Task: estimate the r2SCAN result for tetragonal NiCu2In5Sn (P4/mbm, No. 127).
Answer: volume of the conventional unit cell 689.4 Å³, number of formula units Z 4 and volume per atom 19.15 Å³

Q: What does LDA give for monoclinic La2Bi2O4SeS (Pm, No. 6)?
A: The volume of the conventional unit cell is 197.1 Å³ and the number of formula units Z is 1.

Task: estimate the r2SCAN result for hexagonal Mg14MnCu (P-6m2, No. 187).
Answer: volume of the conventional unit cell (16 atoms) 335.2 Å³

Q: What does r2SCAN give for tetragonal ZrW3Zn (P4/nmm, No. 129)?
A: The volume of the conventional unit cell (Z = 6) is 506.7 Å³.

Task: estimate the r2SCAN+SOC result for trigonal Ru3CuAl2 (P3m1, No. 156).
Answer: volume of the conventional unit cell 82.44 Å³, number of atoms in the cell 6 and volume per atom 13.74 Å³

Task: estimate the r2SCAN+rVV10 result for trigonal BaBe2Sb2 (P-3m1, No. 164).
Answer: volume of the conventional unit cell (Z = 1) 125.9 Å³

Task: estimate the vdW-DF-cx result for rhombohedral Zr6CN3 (R3, No. 146).
Answer: volume of the conventional unit cell (hexagonal axes, Z = 3) 432.9 Å³

Task: estimate the HSE06 result for rhombohedral K2LuScS4 (R-3m, No. 166).
Answer: volume of the conventional unit cell (hexagonal axes) 575.5 Å³ and number of atoms in the cell 24

Task: estimate the r2SCAN result for TiO2 (Pbcn).
Answer: volume of the conventional unit cell 372.2 Å³ and number of formula units Z 12

Task: estimate the r2SCAN result for monoclinic Sc6As2S (C2/m, No. 12).
Answer: volume of the conventional unit cell (Z = 2) 366.4 Å³

Task: estimate the r2SCAN result for cubic In3AlN4 (P-43m, No. 215).
Answer: volume of the conventional unit cell (8 atoms) 113.0 Å³

Q: What does MACE-MPA-0 (machine-learned potential) give for tetragonal Hf2PtCu (P4/mmm, No. 123)?
A: The volume of the conventional unit cell is 71.27 Å³ and the number of formula units Z is 1.

Q: What does r2SCAN give for trigonal ZrW2O8 (P-3m1, No. 164)?
A: The volume of the conventional unit cell is 184.4 Å³ and the number of atoms in the cell is 11.

Task: estimate the SevenNet-l3i5 (machine-learned potential) result for tetragonal LiCuC2 (P4/mmm, No. 123).
Answer: volume of the conventional unit cell (Z = 1) 54.18 Å³

Task: estimate the r2SCAN+rVV10 result for trigonal Cs2AgGeBr4Cl2 (P-3m1, No. 164).
Answer: volume of the conventional unit cell (Z = 3) 929.4 Å³

Q: What does PBE give for epsilon-TaN (P-62m, No. 189)?
A: The volume of the conventional unit cell is 69.22 Å³, the number of formula units Z is 3 and the volume per atom is 11.54 Å³.

Q: What does SevenNet-l3i5 (machine-learned potential) give for NaCl-type LaTe?
A: The volume of the conventional unit cell is 273.6 Å³, the number of formula units Z is 4 and the volume per atom is 34.20 Å³.

Task: estimate the r2SCAN result for hexagonal NbSiC2 (P63mc, No. 186).
Answer: volume of the conventional unit cell (8 atoms) 98.64 Å³

Q: What does PBEsol give for Cs2AgBiBr6 (I4/mmm)?
A: The volume of the conventional unit cell is 701.6 Å³ and the number of atoms in the cell is 20.

Task: estimate the HSE06 result for tetragonal NaLiSeO4 (I-4, No. 82).
Answer: volume of the conventional unit cell 210.6 Å³ and number of formula units Z 2

Q: What does PBEsol give for rhombohedral In2Al3AsSb4 (R3m, No. 160)?
A: The volume of the conventional unit cell (hexagonal axes) is 898.9 Å³ and the number of formula units Z is 3.

Task: estimate the PET-MAD-S 1.6 (machine-learned potential) result for zinc-blende InSb (F-43m).
Answer: volume of the conventional unit cell 279.8 Å³ and number of formula units Z 4

Task: estimate the PBE result for tetragonal CdZn2SSe2 (I-4m2, No. 119).
Answer: volume of the conventional unit cell 290.3 Å³ and number of atoms in the cell 12

Q: What does r2SCAN+rVV10 give for Li2Tl3AgIn6Se12 (Cm)?
A: The volume of the conventional unit cell is 1212 Å³ and the number of atoms in the cell is 48.